At the HISS level, GaB2NAs2 in P3m1 shows a cell volume V (Z = 1) of 76.85 Å³ and a volume per atom of 12.81 Å³. According to r²SCAN, MoPt3 in I4/mmm has a cell volume V of 121.4 Å³ and a number of formula units Z of 2. According to r²SCAN, NaNi2Al9 in P6/mmm has a cell volume V (12 atoms) of 206.3 Å³. At the r²SCAN level, La3Cu2Ge4 in C2/m shows a cell volume V (Z = 2) of 404.3 Å³. According to PBEsol+U, NiCrO4 in Pnma has a cell volume V (24 atoms) of 277.3 Å³. According to r²SCAN, HfTa2W2C5 in Imm2 has a cell volume V (Z = 2) of 220.9 Å³. According to rev-vdW-DF2, HfZr2VSe8 in P3m1 has a cell volume V (12 atoms) of 284.1 Å³ and a volume per atom of 23.68 Å³. At the GGA-PBEsol level, ZrMoNi2Ge4 in P4mm shows a cell volume V (8 atoms) of 118.7 Å³. According to r²SCAN, La2IrPdC in P4/mmm has a cell volume V (Z = 1) of 109.1 Å³ and a volume per atom of 21.83 Å³. According to r2SCAN0, CdSnP2 chalcopyrite has a cell volume V of 402.1 Å³ and a number of formula units Z of 4. According to GGA-PBEsol, Ra2Mg2SbPH2 in Pm has a cell volume V (Z = 1) of 192.1 Å³. According to r²SCAN, BaGaO(BO3) in P3 has a cell volume V (Z = 1) of 99.47 Å³ and a volume per atom of 14.21 Å³. According to PET-MAD-S 1.6 (machine-learned potential), SrMg2Sb2 in P-3m1 has a cell volume V of 151.4 Å³ and a number of formula units Z of 1. At the r²SCAN level, In2Ga3P5 in R3m shows a cell volume V (hexagonal axes) of 672.5 Å³, a number of formula units Z of 3 and a volume per atom of 22.42 Å³. According to HSE, LiZrIrSn in F-43m has a cell volume V (Z = 4) of 266.3 Å³ and a volume per atom of 16.64 Å³. According to rMS-RPBEl, AuSnAs in P3m1 has a cell volume V of 65.27 Å³, a number of atoms in the cell of 3 and a volume per atom of 21.76 Å³.